Simulation summary

* Sr2Cu(HSeO3)2(SeO3)2 (P-1): r2SCAN+U Vzz at the Sr nucleus 4.79 ×10²¹ V/m², EFG asymmetry parameter η at the Sr site 0.29, magnitude of CQ(Sr) 35.3 MHz, maximum strontium nuclear quadrupole resonance (NQR) frequency 5.85 MHz, Vzz at the Cu nucleus -9.09 ×10²¹ V/m², EFG asymmetry parameter η at the Cu site 0.04
* PbCu(SO4)(OH)2 (P2_1/m): r2SCAN+U+rVV10 Vzz at the S nucleus -1.04 ×10²¹ V/m², EFG asymmetry parameter η at the S site 0.47, magnitude of CQ(S) 1.75 MHz, maximum sulfur nuclear quadrupole resonance (NQR) frequency 0.906 MHz
* Nb2Ru2In intermetallic (Cmcm): DFT (r2SCAN) Vzz at the In nucleus 7.30 ×10²¹ V/m², EFG asymmetry parameter η at the In site 0.68, magnitude of CQ(In) 136 MHz, maximum indium nuclear quadrupole resonance (NQR) frequency 21.9 MHz
* SrAcAgS3 (strontium actinium silver sulfide) (Cmcm): r2SCAN+rVV10 Vzz at the Ac nucleus 7.02 ×10²¹ V/m², EFG asymmetry parameter η at the Ac site 0.35
* MgIn8Ga6 (R-3): DFT (r2SCAN) Vzz at the Mg nucleus 0.46 ×10²¹ V/m², EFG asymmetry parameter η at the Mg site 0.00, magnitude of CQ(Mg) 2.19 MHz, maximum magnesium nuclear quadrupole resonance (NQR) frequency 0.658 MHz, Vzz at the Ga nucleus 2.22 ×10²¹ V/m², EFG asymmetry parameter η at the Ga site 0.64
* FeCoRh4Ga2 intermetallic (P4/mmm): DFT (r2SCAN) Vzz at the Fe nucleus 0.27 ×10²¹ V/m², EFG asymmetry parameter η at the Fe site 0.00, Vzz at the Rh nucleus 1.09 ×10²¹ V/m², EFG asymmetry parameter η at the Rh site 0.72
* ordered Bi2Te2.5S0.5 (Cm): r2SCAN+rVV10 Vzz at the S nucleus -5.98 ×10²¹ V/m², EFG asymmetry parameter η at the S site 0.09, magnitude of CQ(S) 10.0 MHz, maximum sulfur nuclear quadrupole resonance (NQR) frequency 5.02 MHz
* SrLa3Ni intermetallic (Pm-3m): DFT (r2SCAN) Vzz at the Sr nucleus 0.00 ×10²¹ V/m², Vzz at the La nucleus -8.96 ×10²¹ V/m², EFG asymmetry parameter η at the La site 0.00, magnitude of CQ(La) 44.6 MHz, maximum lanthanum nuclear quadrupole resonance (NQR) frequency 9.57 MHz, Vzz at the Ni nucleus 0.00 ×10²¹ V/m²
* Ca6GaN5 (calcium gallium nitride) (P6_3/mcm): DFT (r2SCAN) Vzz at the Ca nucleus 2.98 ×10²¹ V/m², EFG asymmetry parameter η at the Ca site 0.57, magnitude of CQ(Ca) 2.94 MHz, maximum calcium nuclear quadrupole resonance (NQR) frequency 0.609 MHz, Vzz at the Ga nucleus 22.4 ×10²¹ V/m², EFG asymmetry parameter η at the Ga site 0.00
* SiAsSe3 (R-3): r2SCAN+rVV10 Vzz at the Se nucleus -31.7 ×10²¹ V/m², EFG asymmetry parameter η at the Se site 0.66
* Ca3Au9Sn2 intermetallic (Immm): DFT (r2SCAN) Vzz at the Sn nucleus 8.12 ×10²¹ V/m², EFG asymmetry parameter η at the Sn site 0.34
* Cu2CdGeTe2Se2 (Fmm2): r2SCAN+rVV10 Vzz at the Se nucleus 26.4 ×10²¹ V/m², EFG asymmetry parameter η at the Se site 0.06
* Cs4K3Au3O2 (cesium potassium gold oxide) (Immm): DFT (r2SCAN) Vzz at the O nucleus -2.32 ×10²¹ V/m², EFG asymmetry parameter η at the O site 0.28, magnitude of CQ(O) 1.44 MHz, maximum oxygen nuclear quadrupole resonance (NQR) frequency 0.424 MHz
* Y3Sc intermetallic (Imm2): DFT (r2SCAN) Vzz at the Sc nucleus -0.44 ×10²¹ V/m², EFG asymmetry parameter η at the Sc site 0.85, magnitude of CQ(Sc) 2.34 MHz, maximum scandium nuclear quadrupole resonance (NQR) frequency 0.462 MHz
* Ba2Mg9Al3 (C2/c): DFT (r2SCAN) Vzz at the Ba nucleus 2.23 ×10²¹ V/m², EFG asymmetry parameter η at the Ba site 0.33, magnitude of CQ(Ba) 12.7 MHz, maximum barium nuclear quadrupole resonance (NQR) frequency 6.48 MHz
* SrSi6N8 (Imm2): DFT (r2SCAN) Vzz at the Sr nucleus 6.22 ×10²¹ V/m², EFG asymmetry parameter η at the Sr site 0.64, magnitude of CQ(Sr) 45.9 MHz, maximum strontium nuclear quadrupole resonance (NQR) frequency 7.38 MHz